Calculated properties

r²SCAN gives Hf$_9$Mo$_4$B in P6$_3$/mmc an energy released on F$_2$ uptake of 10.17 eV per molecule and a first-step F$_2$ uptake by mass of 24.7 %.